Calculated properties

KNbTe2 (P63/mmc) | BEEF-vdW | volume of the unit cell (Z = 2): 233.0 Å³